DFT results

crystal  symmetry  theory  remark  result
Al3P4Zn5  Cm  PET-MAD-S 1.6 (machine-learned potential)  doubtful: it relaxed to a cell whose proportions differ from the given one's by over 8%  unit-cell volume 395.4 Å³; number of formula units Z 2; volume per atom 16.47 Å³
IrRh6Sc  Fm-3m  DFT (r2SCAN)  -  cell volume V (32 atoms) 453.8 Å³
In2N  P-3m1  r²SCAN+rVV10  -  volume of the conventional unit cell (Z = 2) 117.8 Å³
CMgSSn  R3m  DFT (LDA)  -  conventional cell volume (hexagonal axes) 240.3 Å³; number of formula units Z 3
LiAgGa2S4  I-4  rSCAN  -  unit-cell volume (16 atoms) 334.4 Å³
SrCuTeF  P4/nmm  r²SCANh  -  conventional cell volume (Z = 2) 165.5 Å³
HPZr  F-43m  DFT (r2SCAN)  -  conventional cell volume (12 atoms) 155.5 Å³; volume per atom 12.96 Å³
Bi2Sb2SeTe5  Cm  PBE+D3(BJ)  -  cell volume 632.8 Å³; number of formula units Z 2
AlCo2Ni  P4/mmm  hybrid DFT (HSE06)  -  unit cell volume (Z = 1) 46.85 Å³; volume per atom 11.71 Å³
Al2BGa3N6  Cm  DFT-PBEsol  -  volume of the conventional unit cell 242.3 Å³; number of formula units Z 2
PtS6SnZr  P3m1  optB88-vdW  -  volume of the conventional unit cell (Z = 1) 194.6 Å³
IrRu6  R-3m  DFT-PBEsol  -  cell volume (hexagonal axes, Z = 3) 282.9 Å³
Ag3AuSr4  Pmm2  DFT (r2SCAN)  -  cell volume V (Z = 1) 248.2 Å³
cubic perovskite BaSiO3  Pm-3m  rigid-ion Morse (force field)  -  unit cell volume (5 atoms) 56.71 Å³; volume per atom 11.34 Å³
Pd10TaV  C2/m  DFT (r2SCAN)  -  unit cell volume 359.9 Å³; number of formula units Z 2
F6Mn2Ni  R3  PBE+U  -  unit-cell volume (hexagonal axes, 27 atoms) 388.3 Å³